[r²SCANh] Ga6AlInAs7Sb in Cm (remark: doubtful: it includes the strain energy of another functional's geometry): Ga₆Al₂As₇Sb–Ga₆In₂As₇Sb mixing energy (Cm endmembers as reference) = 2.264 meV/atom